monoclinic Rb2KScBr6 (space group P21/c)
functional: r²SCAN+rVV10
hole mass along the b-axis: 18 m₀
hole effective mass at 2° from the a* axis: 24 m₀
mh* (2° from c): 26 m₀

alpha-Cu(H2PO2)2
functional: r²SCAN+rVV10
ΔE_hull: 176 meV/atom
cohesion energy: 3.95 eV/atom
ρ_calc: 2.85 g/cm³

rhombohedral InF3 (10-14) with a monoclinic MgWO4 (110) overlayer
functional: r²SCAN+rVV10 with HSE06 band edges
VBO (MgWO4 − InF3): 1.78 eV
CBO (MgWO4 − InF3): 0.151 eV

cubic TeSe (space group Fm-3m)
functional: r²SCAN+rVV10
calculated VBM–CBM gap: 0.00 eV
experiment: Se0.5Te0.5 (alloy, P3121): optical gap = 0.75 eV (approximate, nominal composition, optical absorption)

tetragonal Ag2ZnGeTe4 (space group I-42m)
functional: r²SCAN+rVV10
ħω_p: 0.36 eV
r.m.s. Fermi speed: 2.46 ×10⁵ m/s
lowest free-carrier plasma energy: 0.35 eV
maximum plasma frequency: 0.37 eV
ρ0λ along the best axis: 971 ×10⁻¹⁶ Ω m²

Ba2HgO2At2 (space group C2/m)
functional: r²SCAN+rVV10
magnitude of e²qQ/h at the O site: 7.93 MHz
highest O NQR frequency: 2.38 MHz
electric field gradient Vzz at At: 12.7 ×10²¹ V/m²
electric field gradient asymmetry η at the astatine nucleus: 0.53

tetragonal Hf2NiPdCu2Ga2 (space group P-4m2)
functional: r²SCAN
mean interband ε″ (800–2500 nm): 27

hexagonal PtAgGa6 (space group P-6m2)
functional: GGA-PBEsol
lowest zone-center optical phonon frequency (negative if imaginary): -60.09 cm^-1